crystal, space group, system, functional, Sommerfeld constant [mJ/(mol K²)]
Mo₃Pt₅, No. 123, -, PBEsol+DMFT, 15.392
CsCuIrCl₆, No. 149, -, PBEsol+DMFT, 46.026
CrIr₃, No. 221, uniaxial [111] strain of +3%, PBEsol+DMFT, 19.784
TaWTi₃C₅, No. 160, -, PBEsol+DMFT, 7.88
TiAl2, P6/mmm, -, PBEsol+DMFT, 8.763
TiIrSi, No. 62, uniaxial [001] strain of -1%, PBEsol+DMFT, 6.696
Zr₃Co₂PtAl₃(101̄0), No. 189, t_film = 6.0 Å, PBEsol+DMFT, 26.307
Ca₂PdO₄, No. 227, -, PBEsol+DMFT, 63.483